DFT (r2SCAN) run on MgAuPtAl [F-43m, #216] finished: λ_e-ph = 0.636, electron mean free path (EMFP) at 300 K = 12.05 nm
DFT (r2SCAN) run on Zr2HfC3 [Immm, #71] finished: λ_e-ph = 0.195, electron mean free path (EMFP) at 300 K = 21.18 nm
DFT (PBEsol) run on Ta [Im-3m, #229] finished: λ_e-ph = 0.948, electron mean free path (EMFP) at 300 K = 3.655 nm; vs experiment: electron–phonon coupling constant 0.65 (empirical value)